DFT results

η-Fe5Si3
functional: r2SCAN
CIE 1976 lightness: 76
a*: 0.00
color parameter b*: 4
chroma (C*ab): 4

MgFeGe2 in No. 63
functional: r2SCAN
maximum sphere-projected spin moment: 1.60 Bohr magnetons

Ta3SnC in No. 63
functional: MACE-MPA-0 (machine-learned potential)
E_form: -0.32 eV per atom

MnZrSe3 in No. 11
functional: r2SCAN+rVV10
electron effective mass: 0.59 m_e

(101) SrCaO2 surface in No. 141, top layer SrO, then CaO
functional: r2SCAN
Δz of surface O (positive away from the slab center): -0.15 Å
Δz of surface Sr (positive away from the slab center): 0.01 Å

Cu2SiTe2Se in No. 36
functional: AMSET without the carriers' screening of phonons (r2SCAN's bands fitted to HSE06's, with spin-orbit coupling)
n-type carrier mobility at 600 K computed with AMSET: 63 cm²/(V s)
peak n-type thermoelectric power factor S²σ at 600 K from AMSET: 20.2 μW/(cm K²)
S (AMSET, ne = 10¹⁹ cm⁻³, T = 600 K): -381 μV K⁻¹
peak n-type ZT at 600 K with an assumed lattice thermal conductivity: 0.91
μe (AMSET, 600 K, second-best axis): 58 cm²/(V s)
Fröhlich scattering rate for electrons in the pristine material at 600 K: 30.7 per ps

NbMoS3Se in No. 156, -0.75% uniaxial deformation along [11-20]
functional: rVV10
near-Fermi-level density of states (DOS, window half-width ≈ 0.2 eV): 0.522 states/eV per atom
E_strain: 0.520 meV per atom
axial stress under uniaxial loading (tensile positive): -1.180 GPa

C12H8Ag3N3O7 in P-1
functional: r2SCAN+rVV10
elastic stiffness C44: 5.0 GPa
elastic stiffness C55: 7.7 GPa
elastic stiffness C66: 7.8 GPa
elastic stiffness C14: 0.2 GPa
elastic stiffness C15: -4.1 GPa
elastic stiffness C16: 0.8 GPa